Computed values

Task: estimate the r2SCAN+rVV10 result for C17H16Br2N2 [#4].
Answer: mean atomic volume 10.0 Å³ per atom

Task: estimate the r2SCAN+rVV10 result for orthorhombic Ag3Sn(100) on fluorite-type NiSi2(111).
Answer: work of separation 1.69 J/m², shortest distance across the interface 2.47 Å and work function difference (Ag3Sn minus NiSi2) -0.14 eV

Task: estimate the DFT-r2SCAN result for a (01-15)-oriented Ba2CdB6O12 surface [#148] (terminated by O over O and O).
Answer: energy of occupied surface states above the valence band maximum 0.78 eV and directionally averaged tensile surface stress 0.4 N/m

Q: What does DFT-r2SCAN give for CuSi2P3 [Cc] (at 300 K)?
A: The cubic anharmonic force as a percentage of the harmonic force at classical thermal displacements is 16 and the % of heat-carrying phonon scattering from 4ph processes is 5.

Task: estimate the DFT-r2SCAN result for Ti4Rh5Zn [#123].
Answer: average interband dielectric loss factor ε″ over the 800–2500 nm band 31

Task: estimate the WC result for Ba2HFCl2 [P-4m2] (on the lattice of Sr2HFCl2).
Answer: theoretical VBM–CBM gap 3.40 eV

Task: estimate the DFT-r2SCAN result for InNbF5 [#74].
Answer: magnetic moment 0.00 μB/atom

Task: estimate the DFT-HSE06 result for La5NS4 [R-3m].
Answer: theoretical VBM–CBM gap 0.00 eV

Q: What does r2SCAN+rVV10 give for LaSe2S [#63]?
A: The g(EF) is 0.17 per eV per atom.

Task: estimate the r2SCAN+rVV10 result for CsDyS2 [#194].
Answer: phonon cutoff frequency 294 cm^-1, frequency of the uppermost LO branch as q → 0 294 cm^-1, average phonon frequency ⟨ω⟩ 154 cm^-1, TD derived from the average phonon frequency 295 K, largest frequency gap in the phonon band structure 34 cm^-1 and E_ZPE 28.6 meV/atom

Q: What does PET-OMat-S (machine-learned potential) give for Ag3Sb [#59] (+2.25% biaxial strain in the (010) plane)?
A: The lowest zone-center optical phonon frequency (negative if imaginary) is 23.73 cm^-1.

Task: estimate the r2SCAN+D3(BJ) result for Ca2Bi2AlBO8 [#8] (remark: doubtful).
Answer: orientationally averaged effective hole mass (harmonic average) 2.950 m₀

Task: estimate the DFT-r2SCAN result for LiYbS2 [#166].
Answer: Im ε_inter at ħω = 3 eV 0.44 and Im ε_inter at ħω = 5 eV 4.0

Task: estimate the r2SCAN+rVV10 result for amorphous Sb35Ag7Se58 (remark: a learned potential made the glass).
Answer: harmonic cV at 100 K 0.202 J/g·K, harmonic cV at 150 K 0.230 J/g·K, harmonic cV at 200 K 0.242 J/g·K, harmonic cV at 250 K 0.248 J/g·K, harmonic cV at room temperature 0.252 J/g·K and harmonic cV at 400 K 0.255 J/g·K

Q: What does DFT-r2SCAN give for Mg8Ga2Ge [#12]?
A: The gallium 4s density of states at the Fermi energy per eV per gallium atom is 0.052, the gallium 4p density of states at the Fermi energy per eV per gallium atom is 0.34, the germanium 4s density of states at the Fermi energy per eV per germanium atom is 0.038 and the germanium 4p density of states at the Fermi energy per eV per germanium atom is 0.20.

Task: estimate the DFT-r2SCAN result for Ga2AlPAs2 [#156] (-0.75% biaxial strain in the (0001) plane).
Answer: E_strained − E_unstrained 1.523 meV/atom and average in-plane normal stress (+ tensile, − compressive) -1.432 GPa

Task: estimate the DFT-r2SCAN result for MgNi3B2 [#181].
Answer: hyperbolic bandwidth 0.00 eV and average interband dielectric loss factor ε″ over the 800–2500 nm band 42

Q: What does DFT-HSE06 give for CdMn2SnCl8 [#10]?
A: The theoretical VBM–CBM gap is 3.67 eV.

Q: What does r2SCAN+rVV10 give for CaMgIn2Cl6 [#148]?
A: The heat of formation is -1.89 eV/atom.

Task: estimate the DFT-r2SCAN result for a (0001)-oriented LaRh3 surface [#166] (terminated by Rh over La and, on the other side, terminated by La over 3 Rh).
Answer: average surface energy of the two slab faces 1.51 J/m² and average isotropic surface stress (positive = tensile) 3.1 N/m

Task: estimate the DFT-r2SCAN result for CuMn3Sn2S8 [#160] (at 300 K).
Answer: phonon frequency below which 50% of the heat is carried for a grain size of 100 nm 52 cm^-1 and phonon frequency below which 90% of the heat is carried for a grain size of 100 nm 123 cm^-1

Task: estimate the DFT-r2SCAN result for SiO2 [I4/mcm].
Answer: main component Vzz of the EFG tensor at Si -0.48 ×10²¹ V/m² and asymmetry parameter of the electric field gradient at Si 0.82

Task: estimate the DFT-HSE06 result for NbGa3 [I4/mmm] (+1.6% uniaxial strain along [001]).
Answer: DOS near EF (about ±0.2 eV) 0.103 states/eV per atom, E_strained − E_unstrained 3.295 meV/atom and tension-positive uniaxial stress 4.155 GPa

Task: estimate the DFT-r2SCAN result for LaAgAsO [P4/nmm].
Answer: average Bader charge of La 2.01 e, average Bader charge of Ag 0.06 e, average Bader charge of As -0.72 e and average Bader charge of O -1.35 e